Computed values

- Ra2CeRuO6 in No. 225, (111) surface, on: cation: r²SCAN ΔE_ads(CO) at a metal/metalloid cation site -2.27 eV